Simulation summary

ZrCo4Ge2 (P42/mnm) by DFT (r2SCAN) => shear modulus G 59.8 GPa, Young modulus 161 GPa, lateral contraction ratio ν 0.34, density 8.36 g/cm^3, inverse volume compressibility 172 GPa, elastic anisotropy (universal index) 2.5